DFT-r2SCAN gives AlBN₂(100) surface (#115) (7.0-Å-thick slab) a CBM depth below vacuum of 3.06 eV. DFT-HSE06 predicts that Hf₃SiO₈(112) surface (#121) (top layer 3 O, then O and Hf₃Si, from the bulk band edges) has a CBM depth below vacuum of 3.07 eV. DFT-HSE06 gives CaSiP₂(102) surface (#92) (top layer P, then 3 Ca (out of Ca₃Si), CaSi (out of Ca₃Si) and P, from the bulk band edges) a CBM depth below vacuum of 3.27 eV. DFT-r2SCAN gives BaZnOS(100) surface (#29) (12.5-Å-thick slab) a CBM depth below vacuum of 1.97 eV. DFT-HSE06 gives TiAuIn(100) surface (#216) (top layer a half layer of Au, then TiIn, from the bulk band edges) a CBM depth below vacuum of 3.97 eV. r2SCAN+rVV10 gives C₂₈H₂₈CuN₁₄(111) surface (#2) (top layer H, then N (out of C₂HN₂), C, H (out of CH), C, HN₂, C (out of CH), CHN, H, H, H, C₂HN (out of C₂HN₂), CH, CH₃ and C₂H₂, from the bulk band edges) a CBM depth below vacuum of 3.90 eV. HSEsol+SOC gives Ga at the In position (Ga_In) (site 1 of 4) in a sheet of ordered InSe₀.₇₅S₀.₂₅ (dopant: Ga, 6.25%) (remark: doubtful) a CBM depth below vacuum of 4.26 eV. DFT-HSE06 predicts that NaNiO₂(100) surface (#59) (5.6-Å-thick slab) has a CBM depth below vacuum of 3.47 eV. r2SCAN+rVV10 gives C₆H₈CdN₁₀O₄(111̄) surface (#15) (top layer H (out of NH), then H (out of CH), N (out of ON), Cd, O (out of ON), C (out of CH), CO, N (out of NH) and NH₂, from the bulk band edges) a CBM depth below vacuum of 2.01 eV. DFT-HSE06 gives RhAsS(001) surface (#29) (top layer As, then Rh, from the bulk band edges) a CBM depth below vacuum of 4.47 eV. DFT-r2SCAN gives CsCN₃O₆(001) surface (#14) (top layer O (out of NO), then N (out of NO), O, NO, O, CsC, O, N, 2 O, N, O, CsC, O, NO, O, NO, NO and O, from the bulk band edges) a CBM depth below vacuum of 4.47 eV. DFT-r2SCAN gives Tl₃AsSe₃(112̄0) surface (#160) (9.8-Å-thick slab) a CBM depth below vacuum of 3.33 eV. DFT-PBEsol predicts that the (010) surface of SrS3 (Aea2) (4.0 Å film) has a CBM depth below vacuum of 3.28 eV. DFT-r2SCAN gives RbCuCl₃(100) surface (#15) (top layer RbCl, then Cl, from the bulk band edges) a CBM depth below vacuum of 4.80 eV. r2SCAN+U predicts that the (010) surface of TaVO4 (C2/m) (ending in half a plane of TaVO4 over TaVO4, from the bulk band edges) has a CBM depth below vacuum of 3.51 eV. r2SCAN+rVV10 gives Mg₂CdZn₂Te₅(1110) surface (#119) (top layer Mg₂CdZn₂Te₅, then Mg₂CdZn₂Te₅, from the bulk band edges) a CBM depth below vacuum of 3.70 eV. r2SCAN+rVV10 predicts that K₆Na₃AlSb₄(0001) surface (#194) (top layer a half layer of Sb, then 3 K, from the bulk band edges) has a CBM depth below vacuum of 1.62 eV. SCAN predicts that a 2D slab of ordered SnS₀.₅Se₀.₅ (+2.25% in-plane biaxial strain) has a CBM depth below vacuum of 3.35 eV. DFT-r2SCAN predicts that the (001) surface of SiO2 (C2/m) (ending in half a plane of O over 2 Si, from the bulk band edges) has a CBM depth below vacuum of 3.36 eV. When SiO2 (phase not stated) is measured, the surface electron affinity is 0.9 eV. r2SCAN+rVV10 gives the (010) surface of C2H5AgN2O5 (P21/c) (ending in 2 O over H, from the bulk band edges) a CBM depth below vacuum of 3.24 eV. DFT-r2SCAN gives ordered NaCl₀.₈Br₀.₂(010) surface (#12) (6.0-Å-thick slab) a CBM depth below vacuum of 1.58 eV. SG4 gives SrLaCuSe₃(010) surface (#11) (4.1-Å-thick slab) a CBM depth below vacuum of 2.90 eV. DFT-HSE06 gives Cu₂Al₂SeS₃(110) surface (#5) (top layer Se, then Al, from the bulk band edges) a CBM depth below vacuum of 3.38 eV. DFT-HSE06 gives In₂Ti₂O₇(110) surface (#12) (5.2-Å-thick slab) a CBM depth below vacuum of 3.65 eV. PBEsol+D3(BJ) gives a 2D slab of SbP (#160) (1L) (remark: doubtful) a CBM depth below vacuum of 3.56 eV. r2SCAN+rVV10 predicts that MgZnSn₂As₄(001) surface (#82) (top layer a half layer of As, then MgSn, from the bulk band edges) has a CBM depth below vacuum of 4.59 eV. HSE06+D3 predicts that a 2D slab of Zr₃S₂Se₃Te (#8) (number of layers: 2) has a CBM depth below vacuum of 5.00 eV. DFT-r2SCAN gives Lu₂ZnO₄(001) surface (#12) (top layer O, then Lu, from the bulk band edges) a CBM depth below vacuum of 3.15 eV. DFT (LDA) predicts that a 2D slab of Sb₆S₄Se₂Te₃ (#8) (number of layers: 2) (remark: doubtful) has a CBM depth below vacuum of 4.72 eV. DFT-r2SCAN predicts that the (10-11) surface of CsMgH3 (R-3m) (ending in half a plane of CsH over Cs, from the bulk band edges) has a CBM depth below vacuum of 0.52 eV. DFT-HSE06 gives the (001) surface of Tl2Cu2Hf3Se8 (C2/m) (ending in Se over Hf and Se, from the bulk band edges) a CBM depth below vacuum of 4.40 eV. MS-B86bl gives BaAu₂Si(110) surface (#141) (3.8-Å-thick slab) a CBM depth below vacuum of 3.06 eV.